First-principles data

crystal	symmetry	system	theory	remark	result
Zn$_{4}$Zr$_{3}$Hf	P4/mmm, No. 123	-	r2SCAN meta-GGA	-	unscreened plasma energy of free electrons 1.98 eV; least unscreened plasma energy over polarisations 1.79 eV; lowest plasmon 15.39 eV; sunlight absorbed by an opaque piece 45 %; daylight through a 10 nm film 17 %; width of hyperbolic range 0.00 eV
rhombohedral Al$_{2}$O$_{3}$ (0001)/rhombohedral MoS$_{2}$ (0001) stack	-	-	r2SCAN+rVV10 with HSE06 band edges	-	valence offset (film less substrate) -1.64 eV; conduction offset (film less substrate) 5.14 eV
Y16Se16F15	Pm	-	r2SCAN meta-GGA	-	energy above hull 29 meV/atom; cohesive energy 5.68 eV/atom; density 4.79 g/cm³
SrBaGeO$_{4}$	P2$_{1}$/m, No. 11	-	r2SCAN meta-GGA	-	energy above hull 62 meV/atom; cohesive energy 5.41 eV/atom; density 5.05 g/cm³
PuOF2	C2/c	-	r2SCAN+U	-	energy above hull 93 meV/atom; density 7.62 g/cm³
Cm$_{4}$VO$_{4}$Se$_{4}$	C2/m, No. 12	-	r2SCAN meta-GGA	-	electron density of states mass 9.8 m_e; effective density of conduction states at 300 K 7.7e+20 per cm³; distance to the next conduction band of its spin 0.00 eV; hole mass 2.0 m_e; hole density of states mass 5.6 m_e; effective density of valence states at 300 K 3.4e+20 per cm³
HfLi$_{2}$Cs$_{2}$S$_{4}$	C222, No. 21	-	r2SCANh	-	calculated band gap 4.12 eV
CuFr$_{2}$H$_{3}$	C2/c, No. 15	-	r2SCAN shifted to the HSE06 gap	-	calculated onset above band gap 0.36 eV; onset of direct absorption at 10 per μm 3.33 eV; direct absorption at 589 nm 0.00 per μm; efficiency of an ideal solar cell 0.5 μm thick by direct absorption 9.5 %
Mg$_{3}$GeO	Pm$\bar{3}$m, No. 221	-	r2SCAN meta-GGA	-	lowest optical phonon at the zone centre (negative if imaginary) 159.4 cm⁻¹
TiZr	Pmc2$_{1}$, No. 26	-	r2SCAN meta-GGA	-	mean Bader basin volume (Zr) 23.0 Å³; mean Bader basin volume (Ti) 17.8 Å³
W$_{4}$HfSi$_{3}$C$_{8}$	P3m1, No. 156	ε$_{biax}$ = +1.5% in the (0001) plane	r2SCAN meta-GGA	-	lattice constant a 3.212 Å; lattice constant c 22.39 Å; density 9.081 g/cm³; mean distance to the nearest neighbour 1.970 Å; shortest distance from C to its first shell of neighbours 1.924 Å; longest distance from C to its first shell of neighbours 2.209 Å
NaSbO2F2	P21/c	-	r2SCAN meta-GGA	-	energy above hull 0.0 meV/atom; cohesive energy 4.11 eV/atom; density 4.71 g/cm³; formation energy with spin-orbit coupling -2.258 eV/atom
RuRbCs$_{2}$O$_{4}$	C2, No. 5	-	r2SCAN meta-GGA	-	energy above hull 39 meV/atom; cohesive energy 3.88 eV/atom; density 4.67 g/cm³
AuPdBa$_{2}$	P2$_{1}$/m, No. 11	-	r2SCAN meta-GGA	-	absorption of a small sphere in water (400 to 700 nm) 22 μm²/μm³; absorption of a small sphere in water (700 to 1350 nm) 9.2 μm²/μm³
KPuP$_{2}$O$_{8}$	C2/m, No. 12	-	r2SCAN+U	-	site moments (Pu) 2.83 μB
LaCu2Zn9	I41/amd	-	r2SCAN meta-GGA	-	quadrupole coupling size (Cu) 9.83 MHz; highest NQR line (Cu) 5.08 MHz
ZnPt$_{5}$Rh$_{4}$	P4/mmm, No. 123	-	r2SCAN meta-GGA	-	elastic constant (C11) 404 GPa; elastic constant (C12) 156 GPa; elastic constant (C13) 199 GPa; elastic constant (C33) 331 GPa; elastic constant (C44) 116 GPa; elastic constant (C66) 85.4 GPa
ZrSrSb$_{2}$	R$\bar{3}$m, No. 166	-	r2SCAN+rVV10	-	unscreened plasma energy of free electrons 2.40 eV; least unscreened plasma energy over polarisations 1.98 eV; lowest plasmon 14.56 eV; sunlight absorbed by an opaque piece 58 %; daylight through a 10 nm film 51 %; width of hyperbolic range 0.00 eV
Pd$_{5}$Rh	P4/mmm, No. 123	-	r2SCAN meta-GGA	-	resistivity times mean free path along worst axis 8.90 ×10⁻¹⁶ Ω m²; spin polarisation of current 12 %
URb$_{2}$Se$_{3}$S	Immm, No. 71	-	r2SCAN+rVV10 shifted to the HSE06 gap	-	refractive index at long wavelengths 2.83; electronic permittivity 7.98; refractive index at 589 nm 2.11; birefringence at long wavelengths 0.407; birefringence at 589 nm 0.831; onset of direct absorption at 1 per μm 1.11 eV
orthorhombic lithium indium diselenide	-	Sn replacing In	r2SCAN+rVV10 with HSE06 band edges	-	unpaired electrons (charge +1) 0.00; unpaired electrons (charge 0) 1; unpaired electrons (charge -1) 0.00
monoclinic NaSbS2	C2/c	interstitial Sb	HSE06 hybrid DFT	further charges may be stable	transition level above valence band (0/-1) 0.74 eV; transition level below conduction band (0/-1) 0.84 eV
Ca3Al2As4	C2/c	interstitial Al	r2SCAN with HSE06 band edges	-	transition level above valence band (+3/+2) 0.66 eV; transition level below conduction band (+3/+2) 1.07 eV; transition level above valence band (+2/+1) 0.92 eV; transition level below conduction band (+2/+1) 0.81 eV; transition level above valence band (+1/0) 1.16 eV; transition level below conduction band (+1/0) 0.57 eV
Ca5As5P3	Cm	-	DFT (PBEsol)	-	bulk modulus 51 GPa